Calculated properties

Within DFT-r2SCAN, Hf₂N₂O (space group I4/mmm) is found to have a Frohlich mass (hole) of 0.89 m_e and a Frohlich mass (electron) of 0.49 m_e.